DFT results

MgHg2Zn3Se6 (magnesium mercury zinc selenide) [Pmm2]
functional: WC
remark: doubtful: it includes the strain energy of another functional's geometry
formation energy: -0.6 eV/atom

Sc5Pt4Si6 [Immm]
functional: r2SCAN
formation energy: -1.2 eV/atom